Computed values

r²SCAN+rVV10 gives LiTlNpBr5 (space group C2/c) a net magnetic moment of 4.0 μB/formula unit. r2SCAN meta-GGA gives Ni3Mo2N4 (space group P2/m) a net magnetic moment per formula unit of 1.05 μB. BEEF-vdW predicts that perovskite YTiO3 has a total magnetic moment of 1.0 μB/formula unit. r2SCAN meta-GGA gives Li2ZnAl2O5 (space group P2_1) a total spin moment per formula unit of 0.00 μB. GGA-PBEsol predicts that Fe5Pt4 (space group I4/mmm) has a magnetic moment of 15.04 μB/formula unit. r2SCAN meta-GGA gives Sr3LaZn4 (space group P4/mmm) a total spin moment per formula unit of 0.31 μB. GGA-PBEsol predicts that wolframite-type NiMoO4 (remark: other calculations of this phase find no net moment) has a total spin moment per formula unit of 2.00 μB. r2SCAN meta-GGA predicts that CrOs2Be (space group Fm-3m) (remark: the magnetic order is undecided) has a magnetic moment of 0.4 μB/formula unit. r2SCAN meta-GGA predicts that Sr15Ag4O24 (space group P2) has a total spin moment of 0.00 μB/formula unit. rev-vdW-DF2 gives FeNiSe (space group P-3m1) (remark: another spin order may be lower) a net moment of 2.71 μB/formula unit. r²SCAN+rVV10 gives BaHg2ZnS4 (space group I222) a total spin moment per formula unit of 0.00 μB. r2SCAN meta-GGA gives ZrMnZn4 (space group F-43m) (remark: the magnetic order is undecided) a net magnetic moment of 1.27 μB/formula unit. GGA-PBEsol predicts that BaCuAs (space group P6_3/mmc) has a total spin moment of 0.00 μB per formula unit. r2SCAN meta-GGA predicts that Hf3ZrP4 (space group P3m1) has a magnetic moment per formula unit of 0.00 μB. r²SCAN+U predicts that Cu3MgO4 (space group Pmm2) has a magnetic moment of 0.00 μB/formula unit. r²SCAN+U gives K2Cu3As4O12 (space group C2/m) a total magnetic moment of 0.00 μB/formula unit.